DFT results

Task: estimate the PW91 result for NaAg3Cl4 in Pm-3m (remark: doubtful: it includes the strain energy of another functional's geometry).
Answer: ΔH_mix relative to AgCl (Fm-3m) and NaCl (Fm-3m) -4.536 meV atom⁻¹